## SiO2 in Cc, (010) surface, ending in O over Si, from the bulk band edges
r²SCAN results
surface ionisation energy: 9.50 eV
experimental value: SiO2 (amorphous): surface ionisation energy 9.4 eV

## C14H16CdN2O6S in C2/c, (001) surface, ending in H over 2 O, from the bulk band edges
HSE06 results
surface ionisation energy: 6.43 eV

## InGaTe₃ in Cc, (010) surface plane, 6.4 Å slab
r²SCAN results
surface ionisation energy: 5.51 eV

## CuAu-I-type GaSb₀.₅As₀.₅, (001) surface plane, top layer half a layer of Ga, then Sb, from the bulk band edges
r²SCAN+rVV10 results
surface ionisation energy: 4.44 eV

## Mg2SiO4 in Fddd, (001) surface, 13.5 Å film
r²SCAN results
surface ionisation energy: 7.13 eV

## Li₇NbO₆ in R3, (112̄3) surface plane, top layer Li, then 2 Li, from the bulk band edges
HSE06 results
surface ionisation energy: 5.74 eV

## Cd3Hg2S3Se2 in C2, (100) surface, 18.8 Å film
r²SCAN results
surface ionisation energy: 6.07 eV

## Ca₆GeO₈ in Fm3̄m, (100) surface plane, top layer O, then Ca₄O₂, from the bulk band edges
r²SCAN results
surface ionisation energy: 4.53 eV

## Ca₂Fe₇O₁₁ in C2/m, (001) surface plane, top layer half a layer of O, then Fe and O, from the bulk band edges
r²SCAN results
surface ionisation energy: 4.55 eV

## Rb₂BiMoO₄(PO₄) in Ibca, (001) surface plane, top layer 2 O, then Mo, from the bulk band edges
HSE06 results
surface ionisation energy: 6.98 eV

## SrLaO₂(O₂) in Cm, (110) surface plane, top layer O, then O and La, from the bulk band edges
r²SCAN results
surface ionisation energy: 5.88 eV

## Cs₂PoI₆ in Fm3̄m, (111) surface plane, 13.5 Å slab
GAM results
surface ionisation energy: 5.72 eV

## NaS₂ (disodium tetrasulfide) in I4̄2d, (112) surface plane, top layer half a layer of Na, then Na and S, from the bulk band edges
r²SCAN results
surface ionisation energy: 4.60 eV

## Ga₂Te₃ (gallium sesquitelluride) in Cc, (010) surface plane, top layer GaTe₂, then Te, from the bulk band edges
HSE06 results
surface ionisation energy: 5.17 eV

## Ti₃Ni₄Sb₄ in I4̄2m, (001) surface plane, top layer TiSb₂, then 2 Ni, from the bulk band edges
r²SCAN results
surface ionisation energy: 4.90 eV

## serrabrancaite (MnPO₄·H₂O), (010) surface plane, top layer 2 O, then 2 H and P, from the bulk band edges
HSE06 results
surface ionisation energy: 9.12 eV

## Sr₃Ge₂B₆O₁₆ in P1̄, (010) surface plane, top layer Sr, then O, from the bulk band edges
r²SCAN results
surface ionisation energy: 5.93 eV

## Ag2HgGeS3Se in Cm, (010) surface, 15.9 Å film
PBEsol results
surface ionisation energy: 5.95 eV

## NaCuC₂ in P4/mmm, (110) surface plane, 10.5 Å slab
PBEsol+D3(BJ) results
surface ionisation energy: 5.25 eV

## X2-yttrium oxyorthosilicate, (101̄) surface plane, top layer O, then O and Y, from the bulk band edges
HSE06 results
surface ionisation energy: 8.10 eV

## LaTaO₄ (lanthanum orthotantalate) in Cmc2₁, (110) surface plane, top layer O, then La, from the bulk band edges
HSE06 results
surface ionisation energy: 6.71 eV

## Sr₂ZnSbN in P2₁/m, (100) surface plane, top layer N, then 2 Sr, from the bulk band edges
r²SCAN+rVV10 results
surface ionisation energy: 2.21 eV

## DyCo(CN)₆ (dysprosium hexacyanocobaltate(III)) in P6₃/mmc, (0001) surface plane, top layer half a layer of Co, then 3 C, from the bulk band edges
HSE06 results
remark: 4f levels left out
surface ionisation energy: 8.63 eV

## Ba₂Si₃O₈ (dibarium trisilicate) in P2₁/c, (100) surface plane, 12.4 Å slab
r²SCAN results
surface ionisation energy: 5.57 eV